First-principles data

lutetium cobalt carbide (LuCoC2) in Amm2 / r2SCAN / magnitude of the Co quadrupole coupling constant 77.3 MHz / highest NQR transition frequency for Co 16.5 MHz / EFG tensor eigenvalue Vzz for C -2.62 ×10²¹ V/m² / EFG asymmetry parameter η at the C site 0.89
CaLaMgAl2Si3O12(OH) in P21/m / r2SCAN / magnitude of the La quadrupole coupling constant 87.7 MHz / highest NQR transition frequency for La 18.7 MHz / EFG tensor eigenvalue Vzz for Mg -2.80 ×10²¹ V/m² / EFG asymmetry parameter η at the Mg site 0.18 / magnitude of the Mg quadrupole coupling constant 13.5 MHz / highest NQR transition frequency for Mg 4.02 MHz
magnesium copper gallium germanide (Mg3CuGa3Ge2) in P-62m / r2SCAN / magnitude of the Cu quadrupole coupling constant 0.650 MHz / highest NQR transition frequency for Cu 0.325 MHz / EFG tensor eigenvalue Vzz for Ga -3.50 ×10²¹ V/m² / EFG asymmetry parameter η at the Ga site 0.34 / magnitude of the Ga quadrupole coupling constant 14.5 MHz / highest NQR transition frequency for Ga 7.37 MHz
RbCuCdF6 in Imma / r2SCAN / magnitude of the Cu quadrupole coupling constant 30.3 MHz / highest NQR transition frequency for Cu 15.2 MHz / EFG tensor eigenvalue Vzz for Cd 11.2 ×10²¹ V/m² / EFG asymmetry parameter η at the Cd site 0.85